{"compound": "Sr3Si4P6", "space_group": "P21/m", "method": "DFT (r2SCAN)", "average partial charge on strontium by Bader partitioning [e]": 1.49, "average partial charge on silicon by Bader partitioning [e]": 1.54, "average partial charge on phosphorus by Bader partitioning [e]": -1.77}
{"compound": "ordered Zr1.5Ti0.5Bi", "space_group": "Immm, no. 71", "method": "DFT (r2SCAN)", "average partial charge on zirconium by Bader partitioning [e]": 0.95, "average partial charge on titanium by Bader partitioning [e]": 0.62, "average partial charge on bismuth by Bader partitioning [e]": -1.74}
{"compound": "Sc8CoGa3", "space_group": "P63mc", "method": "DFT (r2SCAN)", "average partial charge on scandium by Bader partitioning [e]": 1.31, "average partial charge on cobalt by Bader partitioning [e]": -3.22, "average partial charge on gallium by Bader partitioning [e]": -2.43}
{"compound": "VYSe2S2", "space_group": "P-1, no. 2", "method": "r²SCAN+rVV10", "average partial charge on yttrium by Bader partitioning [e]": 1.99, "average partial charge on vanadium by Bader partitioning [e]": 1.50, "average partial charge on selenium by Bader partitioning [e]": -0.78, "average partial charge on sulfur by Bader partitioning [e]": -0.96}
{"compound": "ScNi2GeO6", "space_group": "P1, no. 1", "method": "r²SCAN+U", "average partial charge on nickel by Bader partitioning [e]": 1.39, "average partial charge on scandium by Bader partitioning [e]": 2.12, "average partial charge on germanium by Bader partitioning [e]": 2.53, "average partial charge on oxygen by Bader partitioning [e]": -1.24}
{"compound": "strontium iron arsenide (SrFe2As2)", "space_group": "I4/mmm, no. 139", "method": "DFT (r2SCAN)", "average partial charge on strontium by Bader partitioning [e]": 1.45, "average partial charge on iron by Bader partitioning [e]": 0.50, "average partial charge on arsenic by Bader partitioning [e]": -1.22}
{"compound": "V4Ba2Te3O18", "space_group": "C2/c, no. 15", "method": "DFT (r2SCAN)", "average partial charge on barium by Bader partitioning [e]": 1.70, "average partial charge on vanadium by Bader partitioning [e]": 2.25, "average partial charge on tellurium by Bader partitioning [e]": 2.50, "average partial charge on oxygen by Bader partitioning [e]": -1.11}
{"compound": "intermetallic ScTi3Co4", "space_group": "P4/mmm, no. 123", "method": "DFT (r2SCAN)", "average partial charge on scandium by Bader partitioning [e]": 1.46, "average partial charge on titanium by Bader partitioning [e]": 1.30, "average partial charge on cobalt by Bader partitioning [e]": -1.34}
{"compound": "RhAsP", "space_group": "P21/c, no. 14", "method": "DFT (r2SCAN)", "average partial charge on rhodium by Bader partitioning [e]": -0.06, "average partial charge on arsenic by Bader partitioning [e]": 0.15, "average partial charge on phosphorus by Bader partitioning [e]": -0.09}
{"compound": "Bi3TeS2", "space_group": "P-3m1, no. 164", "method": "r²SCAN+rVV10", "average partial charge on bismuth by Bader partitioning [e]": 0.77, "average partial charge on tellurium by Bader partitioning [e]": -0.48, "average partial charge on sulfur by Bader partitioning [e]": -0.91}
{"compound": "CsK3Br4", "space_group": "Cmmm", "method": "r²SCAN+rVV10", "average partial charge on cesium by Bader partitioning [e]": 0.82, "average partial charge on potassium by Bader partitioning [e]": 0.85, "average partial charge on bromine by Bader partitioning [e]": -0.84}
{"compound": "intermetallic Sc5Co4Rh", "space_group": "P4/mmm, no. 123", "method": "DFT (r2SCAN)", "average partial charge on scandium by Bader partitioning [e]": 1.45, "average partial charge on cobalt by Bader partitioning [e]": -1.41, "average partial charge on rhodium by Bader partitioning [e]": -1.62}
{"compound": "Ba3Ag3Zn8", "space_group": "Immm", "method": "DFT (r2SCAN)", "average partial charge on barium by Bader partitioning [e]": 1.22, "average partial charge on silver by Bader partitioning [e]": -0.61, "average partial charge on zinc by Bader partitioning [e]": -0.23}
{"compound": "Mn5S6", "space_group": "C2/m", "method": "DFT (r2SCAN)", "average partial charge on manganese by Bader partitioning [e]": 1.32, "average partial charge on sulfur by Bader partitioning [e]": -1.10}
{"compound": "Cs3BaMg2Br9", "space_group": "P-3m1", "method": "r²SCAN+rVV10", "average partial charge on cesium by Bader partitioning [e]": 0.87, "average partial charge on barium by Bader partitioning [e]": 1.52, "average partial charge on magnesium by Bader partitioning [e]": 1.72, "average partial charge on bromine by Bader partitioning [e]": -0.84}
{"compound": "Na4In3GaO8", "space_group": "R-3m", "method": "DFT (r2SCAN)", "average partial charge on sodium by Bader partitioning [e]": 0.87, "average partial charge on indium by Bader partitioning [e]": 1.88, "average partial charge on gallium by Bader partitioning [e]": 1.92, "average partial charge on oxygen by Bader partitioning [e]": -1.38}